Calculated properties

FeNi2Pd in P4/mmm | r2SCAN meta-GGA | volume of the conventional unit cell (4 atoms): 48.40 Å³ | volume per atom: 12.10 Å³
Ca4Cu4As2BiSb in Imm2 | r2SCAN meta-GGA | unit cell volume (24 atoms): 528.4 Å³
Fe2AlO2(BO3) in Pbam, #55 | r2SCAN+U | conventional cell volume (36 atoms): 340.6 Å³
LiZn in P4/mmm, #123 | DFT (PBE) | conventional cell volume (Z = 1): 29.80 Å³